DFT results

PtAg4Au (space group P4/mmm) | r²SCAN | resistivity times mean free path along worst axis: 13.3 ×10⁻¹⁶ Ω m²
Fe2CoIr9 (space group P4/mmm) | r²SCAN | resistivity times mean free path along worst axis: 11.7 ×10⁻¹⁶ Ω m²
Sc4CoNi2Rh (space group R-3m) | r²SCAN | resistivity times mean free path along worst axis: 12.1 ×10⁻¹⁶ Ω m² | spin polarisation of current: 61 %
Y2ZnAl3 (space group Fmmm) | r²SCAN | resistivity times mean free path along worst axis: 19.2 ×10⁻¹⁶ Ω m²
Ca2Pd4AuAs3 (space group P-4m2) | r²SCAN | resistivity times mean free path along worst axis: 15.9 ×10⁻¹⁶ Ω m²
CaFeO3 (space group Imma) | r2SCAN+U | resistivity times mean free path along worst axis: 39.2 ×10⁻¹⁶ Ω m² | spin polarisation of current: 100 %
Pd4BiAs3 (space group Imm2) | r²SCAN | resistivity times mean free path along worst axis: 25.6 ×10⁻¹⁶ Ω m²
LaY2Ga6 (space group P6/mmm) | r²SCAN | resistivity times mean free path along worst axis: 20.0 ×10⁻¹⁶ Ω m²
Hf2CrAl3 (space group P63/mmc) | r²SCAN | resistivity times mean free path along worst axis: 26.7 ×10⁻¹⁶ Ω m² | spin polarisation of current: 8 %
Ti4Cr2Ge3C3 (space group C2/c) | r²SCAN | resistivity times mean free path along worst axis: 34.5 ×10⁻¹⁶ Ω m²
La6TaO12 (space group R-3) | r²SCAN | resistivity times mean free path along worst axis: 176 ×10⁻¹⁶ Ω m² | spin polarisation of current: -100 %
AuSb3Se3 (space group P21/m) | r2SCAN+rVV10 | resistivity times mean free path along worst axis: 25.1 ×10⁻¹⁶ Ω m²
Sc2ZrNi4Si4 (space group Immm) | r²SCAN | resistivity times mean free path along worst axis: 28.6 ×10⁻¹⁶ Ω m²
LaCuAu4Al2 (space group R-3m) | r²SCAN | resistivity times mean free path along worst axis: 32.9 ×10⁻¹⁶ Ω m²
Mg3Ni2Rh (space group P-3m1) | r²SCAN | resistivity times mean free path along worst axis: 18.7 ×10⁻¹⁶ Ω m²
Pd4BiAs2 (space group P42/mnm) | r²SCAN | resistivity times mean free path along worst axis: 25.0 ×10⁻¹⁶ Ω m²
Hf3Zr3RhBi2 (space group P-62m) | r²SCAN | resistivity times mean free path along worst axis: 54.9 ×10⁻¹⁶ Ω m²
Pt6Zn5Si (space group Immm) | r²SCAN | resistivity times mean free path along worst axis: 20.9 ×10⁻¹⁶ Ω m²
CoPd2S4 (space group Imma) | r²SCAN | resistivity times mean free path along worst axis: 24.5 ×10⁻¹⁶ Ω m²
PdZn15 (space group P-6m2) | r²SCAN | resistivity times mean free path along worst axis: 13.6 ×10⁻¹⁶ Ω m²
Zr2Co2Ir (space group Immm) | r²SCAN | resistivity times mean free path along worst axis: 19.3 ×10⁻¹⁶ Ω m²
CaMg2Rh (space group Cmcm) | r²SCAN | resistivity times mean free path along worst axis: 19.8 ×10⁻¹⁶ Ω m²
CaMn6As4 (space group P-6m2) | r²SCAN | resistivity times mean free path along worst axis: 359 ×10⁻¹⁶ Ω m² | spin polarisation of current: 100 %
Ni14ZnAl (space group Amm2) | r²SCAN | resistivity times mean free path along worst axis: 11.4 ×10⁻¹⁶ Ω m² | spin polarisation of current: 51 %